DFT results

Within r2SCAN+rVV10, Cl8 Ga3 Tl1 in C2/m is found to have an electron effective mass m_n* (density of states) of 2.1 m_e, a 300 K effective density of conduction-band states N_C of 7.9e+19 cm⁻³, a splitting between the lowest and second-lowest conduction bands of 0.32 eV, a hole effective mass of 4.2 m_e, a density of states effective mass of holes of 7.0 m_e and an effective DOS N_v (T = 300 K) of 4.6e+20 cm⁻³.
Within r2SCAN meta-GGA, Ca2 Fe1 H8 Sr1 in P-3m1 is found to have an electron effective mass m_n* (density of states) of 2.9 m_e, a 300 K effective density of conduction-band states N_C of 1.2e+20 cm⁻³, a splitting between the lowest and second-lowest conduction bands of 0.53 eV, a hole effective mass of 22 m_e, a density of states effective mass of holes of 39 m_e and an effective DOS N_v (T = 300 K) of 6.1e+21 cm⁻³.